Within r²SCAN+rVV10, Ba3In4Bi4 (Immm) is found to have an interband imaginary permittivity ε″ at 3 eV of 13 and an interband imaginary permittivity ε″ at 5 eV of 5.3. Within r2SCAN, C15 HfCo2 (Fd-3m) is found to have an interband imaginary permittivity ε″ at 3 eV of 20 and an interband imaginary permittivity ε″ at 5 eV of 6.9. CaRu2Zn3 (P6/mmm) was studied in r2SCAN, where its interband imaginary permittivity ε″ at 3 eV equals 11 and its interband imaginary permittivity ε″ at 5 eV equals 4.3. Ca2Pd3ZnSn4 (P-4m2) was studied in r2SCAN, where its interband imaginary permittivity ε″ at 3 eV equals 8.7 and its interband imaginary permittivity ε″ at 5 eV equals 6.3. Within r2SCAN, CeMnH5 (Cmcm) is found to have an interband imaginary permittivity ε″ at 0.5 eV of 20, an interband imaginary permittivity ε″ at 0.75 eV of 17, an interband imaginary permittivity ε″ at 1 eV of 11, an interband imaginary permittivity ε″ at 1.25 eV of 6.9, an interband imaginary permittivity ε″ at 1.5 eV of 4.7 and an interband imaginary permittivity ε″ at 2 eV of 3.0. YRhAl4 (Cmcm) was studied in r2SCAN, where its interband imaginary permittivity ε″ at 3 eV equals 14 and its interband imaginary permittivity ε″ at 5 eV equals 7.8. Within r2SCAN, La3AuAl3Ge2 (P-62m) is found to have an interband imaginary permittivity ε″ at 0.5 eV of 32, an interband imaginary permittivity ε″ at 0.75 eV of 28, an interband imaginary permittivity ε″ at 1 eV of 33, an interband imaginary permittivity ε″ at 1.25 eV of 32, an interband imaginary permittivity ε″ at 1.5 eV of 32 and an interband imaginary permittivity ε″ at 2 eV of 24. Within r2SCAN, TiVCP (P-3m1) is found to have an interband imaginary permittivity ε″ at 3 eV of 13 and an interband imaginary permittivity ε″ at 5 eV of 11. MgZrCdTl (Pmmm) was studied in r2SCAN, where its interband imaginary permittivity ε″ at 3 eV equals 16 and its interband imaginary permittivity ε″ at 5 eV equals 11. ScNi5In7 (Imm2) was studied in r2SCAN, where its interband imaginary permittivity ε″ at 3 eV equals 16 and its interband imaginary permittivity ε″ at 5 eV equals 10. Within r2SCAN, TaMn4Ru (F-43m) is found to have an interband imaginary permittivity ε″ at 0.5 eV of 65, an interband imaginary permittivity ε″ at 0.75 eV of 45, an interband imaginary permittivity ε″ at 1 eV of 44, an interband imaginary permittivity ε″ at 1.25 eV of 44, an interband imaginary permittivity ε″ at 1.5 eV of 40 and an interband imaginary permittivity ε″ at 2 eV of 35. Within r²SCAN+rVV10, BaMo3Te3 (P6_3/m) is found to have an interband imaginary permittivity ε″ at 3 eV of 15 and an interband imaginary permittivity ε″ at 5 eV of 13. Within r2SCAN, Pt8B2P (C2/m) is found to have an interband imaginary permittivity ε″ at 3 eV of 16 and an interband imaginary permittivity ε″ at 5 eV of 9.0. Within r2SCAN, SrMgRhCu (R3m) is found to have an interband imaginary permittivity ε″ at 0.5 eV of 22, an interband imaginary permittivity ε″ at 0.75 eV of 17, an interband imaginary permittivity ε″ at 1 eV of 22, an interband imaginary permittivity ε″ at 1.25 eV of 15, an interband imaginary permittivity ε″ at 1.5 eV of 13 and an interband imaginary permittivity ε″ at 2 eV of 13. Within r2SCAN, La2AgAl3 (P6_3/mmc) is found to have an interband imaginary permittivity ε″ at 0.5 eV of 60, an interband imaginary permittivity ε″ at 0.75 eV of 55, an interband imaginary permittivity ε″ at 1 eV of 39, an interband imaginary permittivity ε″ at 1.25 eV of 37, an interband imaginary permittivity ε″ at 1.5 eV of 26 and an interband imaginary permittivity ε″ at 2 eV of 27. RhAl7 (Fm-3m) was studied in r2SCAN, where its interband imaginary permittivity ε″ at 3 eV equals 14 and its interband imaginary permittivity ε″ at 5 eV equals 7.5. Within r2SCAN, ScIr2B2 (I4/mmm) is found to have an interband imaginary permittivity ε″ at 3 eV of 18 and an interband imaginary permittivity ε″ at 5 eV of 9.8. DyZnTl (P63/mmc) was studied in r2SCAN, where its interband imaginary permittivity ε″ at 0.5 eV equals 82, its interband imaginary permittivity ε″ at 0.75 eV equals 44, its interband imaginary permittivity ε″ at 1 eV equals 20, its interband imaginary permittivity ε″ at 1.25 eV equals 24, its interband imaginary permittivity ε″ at 1.5 eV equals 24 and its interband imaginary permittivity ε″ at 2 eV equals 16. CaPt4Si12 (Im-3) was studied in r2SCAN, where its interband imaginary permittivity ε″ at 3 eV equals 13 and its interband imaginary permittivity ε″ at 5 eV equals 8.6. Y2ScRhGa3Ge2 (Amm2) was studied in r2SCAN, where its interband imaginary permittivity ε″ at 3 eV equals 18 and its interband imaginary permittivity ε″ at 5 eV equals 8.9. Sc3Hf4TiN8 (R-3m) was studied in r2SCAN, where its interband imaginary permittivity ε″ at 3 eV equals 2.1 and its interband imaginary permittivity ε″ at 5 eV equals 5.5. CaZn4Ge3 (P4/mmm) was studied in r2SCAN, where its interband imaginary permittivity ε″ at 3 eV equals 27 and its interband imaginary permittivity ε″ at 5 eV equals 6.4. Sr3Au2Ga9 (Immm) was studied in r2SCAN, where its interband imaginary permittivity ε″ at 0.5 eV equals 59, its interband imaginary permittivity ε″ at 0.75 eV equals 66, its interband imaginary permittivity ε″ at 1 eV equals 52, its interband imaginary permittivity ε″ at 1.25 eV equals 36, its interband imaginary permittivity ε″ at 1.5 eV equals 28 and its interband imaginary permittivity ε″ at 2 eV equals 25. Within r2SCAN, LaGaAl (C2/m) is found to have an interband imaginary permittivity ε″ at 3 eV of 17 and an interband imaginary permittivity ε″ at 5 eV of 8.0. Ti4SnGeN2 (P-6m2) was studied in r2SCAN, where its interband imaginary permittivity ε″ at 0.5 eV equals 55, its interband imaginary permittivity ε″ at 0.75 eV equals 55, its interband imaginary permittivity ε″ at 1 eV equals 32, its interband imaginary permittivity ε″ at 1.25 eV equals 20, its interband imaginary permittivity ε″ at 1.5 eV equals 19 and its interband imaginary permittivity ε″ at 2 eV equals 19. Sc3Ru2RhGa3 (P-62m) was studied in r2SCAN, where its interband imaginary permittivity ε″ at 0.5 eV equals 82, its interband imaginary permittivity ε″ at 0.75 eV equals 70, its interband imaginary permittivity ε″ at 1 eV equals 41, its interband imaginary permittivity ε″ at 1.25 eV equals 27, its interband imaginary permittivity ε″ at 1.5 eV equals 19 and its interband imaginary permittivity ε″ at 2 eV equals 16. Y2Cu2Ag (Cmmm) was studied in r2SCAN, where its interband imaginary permittivity ε″ at 0.5 eV equals 61, its interband imaginary permittivity ε″ at 0.75 eV equals 64, its interband imaginary permittivity ε″ at 1 eV equals 45, its interband imaginary permittivity ε″ at 1.25 eV equals 25, its interband imaginary permittivity ε″ at 1.5 eV equals 15 and its interband imaginary permittivity ε″ at 2 eV equals 7.9. Within r2SCAN, Pd8SnBi2 (C2/m) is found to have an interband imaginary permittivity ε″ at 3 eV of 10 and an interband imaginary permittivity ε″ at 5 eV of 6.7.